First-principles data

| Formula | Space group | Theory | Result |
|---|---|---|---|
| HfNb2 | P-6m2 | rev-vdW-DF2 | cell volume 58.04 Å³; number of atoms in the cell 3; volume per atom 19.35 Å³ |
| Ca3SbBrCl2 | P4/mmm | vdW-DF2 | unit cell volume (Z = 1) 227.9 Å³ |
| Ta2NS | Amm2 | PBE | volume of the conventional unit cell 340.9 Å³; number of atoms in the cell 24 |
| SnSi4Ge4C | Cm | PBE | volume of the conventional unit cell 404.2 Å³; number of formula units Z 2; volume per atom 20.21 Å³ |
| Sc3Tl2InS6 | C2/m | r2SCAN+rVV10 | unit cell volume (24 atoms) 544.6 Å³ |
| Ta2W3Mo2 | R-3m | LDA | volume of the unit cell (hexagonal axes, 21 atoms) 330.8 Å³; volume per atom 15.75 Å³ |
| TaTi2C | P6_3/mmc | MACE-MPA-0 (machine-learned potential) | unit-cell volume 112.7 Å³; number of atoms in the cell 8; volume per atom 14.09 Å³ |
| Ba2AgO2Cl | P6_3/mmc | r2SCAN+rVV10 | cell volume V 307.6 Å³; number of atoms in the cell 12; volume per atom 25.63 Å³ |
| C8H10O2S2 | P1 | r2SCAN+D4 | volume of the conventional unit cell (22 atoms) 228.6 Å³; volume per atom 10.39 Å³ |
| ordered Si0.875Ge0.125 | P-43m | Tersoff (force field) | conventional cell volume (8 atoms) 162.7 Å³ |
| LaPtNi2Pd2 | Cmmm | r2SCAN+rVV10 | volume of the conventional unit cell 198.3 Å³; number of formula units Z 2 |
| A15 Nb3Al | Pm-3n | LDA | unit cell volume (8 atoms) 135.1 Å³; volume per atom 16.89 Å³ |
| TaS2 | R-3m | PBE+D3(BJ) | volume of the conventional unit cell (hexagonal axes) 337.6 Å³; number of atoms in the cell 18 |
| GaAl3N4 | Cm | PBEsol | unit cell volume 171.0 Å³; number of formula units Z 2; volume per atom 10.69 Å³ |
| TiMoAlC | P-3m1 | PBEsol | unit cell volume 106.3 Å³; number of formula units Z 2 |
| Ir3Ni | R-3m | LDA | unit cell volume (hexagonal axes, 12 atoms) 156.4 Å³; volume per atom 13.03 Å³ |